DFT results

Crystal; Space group; Theory; Result
YCu2Si2; P4/nmm; DFT-r2SCAN; "Bader volume averaged over Y sites 14.9 Å3; Bader volume averaged over Cu sites 14.5 Å3; Bader volume averaged over Si sites 17.0 Å3"
Sr2Rh4BiAs3; P-4m2; DFT-r2SCAN; "Bader volume averaged over Sr sites 17.8 Å3; Bader volume averaged over Rh sites 20.4 Å3; Bader volume averaged over Bi sites 22.6 Å3; Bader volume averaged over As sites 20.0 Å3"
LaCo8Si5; I4/mcm; DFT-r2SCAN; "Bader volume averaged over La sites 19.0 Å3; Bader volume averaged over Co sites 11.7 Å3; Bader volume averaged over Si sites 12.5 Å3"
AgMg(SeO3)2; C2/m; DFT-r2SCAN; "Bader volume averaged over Ag sites 18.4 Å3; Bader volume averaged over Mg sites 4.8 Å3; Bader volume averaged over Se sites 16.5 Å3; Bader volume averaged over O sites 15.0 Å3"